DFT results

Calculations on BaCa₂GaO₄F (No. 140) with r2SCAN meta-GGA yield a theoretical energy band gap of 4.88 eV.
With r2SCAN meta-GGA, we obtain for Mg₂Co₂In (No. 71) a Co 3d electron count per atom (filled states) of 8.0, an EF-referenced center of mass of the occupied Co 3d partial DOS of -1.81 eV, an In 5s electron count per atom (filled states) of 1.5, an EF-referenced center of mass of the occupied In 5s partial DOS of -6.13 eV, an In 5p electron count per atom (filled states) of 3.1 and an EF-referenced center of mass of the occupied In 5p partial DOS of -3.11 eV.
Calculations on TaSn (No. 198) with r2SCAN meta-GGA (remark: metallic, and in good metals electrons carry most of the heat) yield a κe at room temperature (Wiedemann–Franz, PBEsol) of 25 W m⁻¹ K⁻¹, a B/G ratio of 3.27, a longitudinal sound velocity vL of 4.17 km/s, a vt of 1.94 km/s, an average acoustic velocity of 2.19 km/s, a Debye temperature of 241 K and an amorphous limit of the lattice thermal conductivity of 0.61 W m⁻¹ K⁻¹.
With HSEsol, we obtain for Fe₅Si (No. 123) a DOS near EF (about ±0.2 eV) of 0.353 states/eV per atom, a spin polarization ratio near the Fermi energy of -35.92 % and a largest local spin magnetic moment μ_spin of 3.030 μB.
Calculations on Rb2MoOCl5 (I4mm) (-1% biaxial strain in the (110) plane) with GGA-PBEsol yield a largest local spin magnetic moment μ_spin of 0.808 μB, an elastic strain energy of 0.468 meV/atom and a half-trace of the in-plane stress tensor (compression negative) of -0.219 GPa.
With r2SCAN meta-GGA, we obtain for LaNpSn₆ (No. 123) a lanthanum electric field gradient (Vzz) of 1.23 ×10²¹ V/m², a La quadrupolar asymmetry parameter ηQ of 0.39, a La quadrupolar coupling constant CQ (absolute value) of 6.13 MHz and a position of the highest-frequency peak in the lanthanum NQR spectrum of 1.29 MHz.
With AMSET without the carriers' screening of phonons (r2SCAN's bands fitted to HSE06's, with spin-orbit coupling), we obtain for hexagonal antiperovskite Ba₃SbN a POP share of the total hole scattering rate at 600 K (pure crystal) of 99 %, an AMSET peak σS² along the most favorable axis divided by σS² along the least favorable axis at equal p-type doping and 600 K of 1.5, a doping-optimised p-type AMSET power factor along the most favourable axis at 600 K of 4.4 μW/(cm K²), a hole conductivity σp from AMSET (10¹⁹ holes/cm³, 600 K) of 32 S/cm and a hole drift mobility μ computed using AMSET at a carrier density of 10¹⁹ cm⁻³ and 600 K of 20 cm²/Vs.
Calculations on WNi₅Rh₆ (No. 12) with r2SCAN meta-GGA yield a volume magnetization μ0M of 0.48 T and a Fermi-level spin polarization of -34 %.
Calculations on NiIrTeO₆ (No. 163) with r2SCAN+U (remark: may be too low, without LO-TO splitting) yield a maximum phonon frequency of 686 cm^-1.
Calculations on N at the O position in ilmenite cadmium metastannate (1/24 substitution) with GGA-PBEsol yield a total spin magnetic moment of the cell of 1 μB and a largest local spin magnetic moment μ_spin of 0.620 μB.
Measurements on IrSbAs (phase not stated) find a band gap of 0.4 eV (ceramic, approximate thermal gap, sintered sample, data up to 800 K, resistivity versus temperature). With HSE06 hybrid DFT, we obtain for IrSbAs (No. 14) a theoretical energy band gap of 1.28 eV.
Calculations on La3Rh9B2As (P-3m1) with r2SCAN meta-GGA yield a DOS at the Fermi level of 0.40 per eV per atom.